r2SCAN meta-GGA predicts that Ru-99 Mossbauer data on monoclinic La<sub>3</sub>Ru<sub>2</sub>Ga<sub>3</sub> in C2/m, #12 has a Ru IS vs. Ru metal of -0.20 mm/s, a Ru Mössbauer quadrupole coupling constant e²qQ of 1.38 mm/s, an electric field gradient V<sub>zz</sub> at Ru of 17.9 ×10²¹ V/m² and an asymmetry parameter of the electric field gradient at Ru of 0.71.
r2SCAN meta-GGA predicts that the 99Ru Mössbauer spectrum of Y2RuPt3Si4 in P-4m2 has a Ru IS vs. Ru metal of -0.39 mm/s, a Ru Mössbauer quadrupole coupling constant e²qQ of -0.23 mm/s, an electric field gradient V<sub>zz</sub> at Ru of -3.02 ×10²¹ V/m² and an asymmetry parameter of the electric field gradient at Ru of 0.00.
r2SCAN meta-GGA predicts that the 99Ru Mössbauer spectrum of La8RuAg2C in P-1 has a Ru IS vs. Ru metal of 0.48 mm/s.
r2SCAN meta-GGA predicts that Ru-99 Mossbauer data on tetragonal La<sub>2</sub>RuAu<sub>3</sub>Al<sub>4</sub> in P-4m2, #115 has a Ru IS vs. Ru metal of -0.40 mm/s, a Ru Mössbauer quadrupole coupling constant e²qQ of -0.08 mm/s, an electric field gradient V<sub>zz</sub> at Ru of -0.99 ×10²¹ V/m² and an asymmetry parameter of the electric field gradient at Ru of 0.00.